At the r²SCAN level, the 155Gd Mössbauer resonance in GdFe2Ge2 (No. 139) shows a Gd isomer shift relative to the SmPd3 source of 0.57 mm/s, a nuclear quadrupole coupling constant of gadolinium of -0.83 mm/s, a principal EFG component Vzz at the Gd site of -1.89 ×10²¹ V/m² and an asymmetry parameter of the electric field gradient at Gd of 0.00. At the r2SCAN+rVV10 level, the 155Gd Mössbauer resonance in FrGdS2 (No. 166) shows a Gd isomer shift relative to the SmPd3 source of 0.52 mm/s, a nuclear quadrupole coupling constant of gadolinium of 2.59 mm/s, a principal EFG component Vzz at the Gd site of 5.89 ×10²¹ V/m² and an asymmetry parameter of the electric field gradient at Gd of 0.01. According to r²SCAN, the 155Gd Mössbauer spectrum of GdInO3 (Pnma) has a Gd isomer shift relative to the SmPd3 source of 0.52 mm/s, a nuclear quadrupole coupling constant of gadolinium of -8.91 mm/s, a principal EFG component Vzz at the Gd site of -20.2 ×10²¹ V/m² and an asymmetry parameter of the electric field gradient at Gd of 0.70.